Computed values

Compound; Symmetry; Theory; Result
rhombohedral In4ZnP4Se; R3m, rhombohedral; PET-OMat-S (machine-learned potential); "unit cell volume (hexagonal axes, 30 atoms) 779.9 Å³; volume per atom 26.00 Å³"
rhombohedral Ir3CoLa2; R-3m, rhombohedral; GGA-PBEsol; unit cell volume (hexagonal axes, Z = 3) 319.8 Å³
Lu2Te3; Fddd; MACE-MPA-0 (machine-learned potential); "conventional cell volume (80 atoms) 2702 Å³; volume per atom 33.78 Å³"
simple cubic Ge; Pm-3m, cubic; LAK; conventional cell volume (1 atom) 20.40 Å³
tetragonal TiO2; P42/nmc, tetragonal; SevenNet-l3i5+D3(BJ) (machine-learned potential); unit-cell volume (6 atoms) 59.10 Å³
monoclinic SnZnCu2STe3; Cm, monoclinic; r2SCAN meta-GGA; "unit cell volume 419.6 Å³; number of atoms in the cell 16"
cubic InCu3; Fm-3m, cubic; GGA-PBEsol; "unit cell volume (Z = 4) 219.0 Å³; volume per atom 13.69 Å³"
SiGe; P63/mmc; GFN1-xTB (tight binding); "unit cell volume 185.2 Å³; number of atoms in the cell 8"
trigonal ReWS3Se; P3m1, trigonal; DFT-LDA; "volume of the conventional unit cell 104.1 Å³; number of atoms in the cell 6; volume per atom 17.36 Å³"
Ni4Nb4Ge7; I4/mmm; GGA-PBE; "unit cell volume 877.2 Å³; number of atoms in the cell 60"
tetragonal AuCs3I2; I4/mmm, tetragonal; r2SCAN meta-GGA; "unit cell volume (12 atoms) 671.9 Å³; volume per atom 55.99 Å³"
triclinic CuLiKBr4; P-1, triclinic; r2SCAN+rVV10; "unit cell volume 404.6 Å³; number of atoms in the cell 14; volume per atom 28.90 Å³"